r²SCAN+rVV10 run on K2TcI2Cl4 (C2/m) finished: 3p-projected electron count per Cl site in the occupied bands = 5.5, DOS-weighted average of E − E_VBM over occupied Cl 3p states = -2.45 eV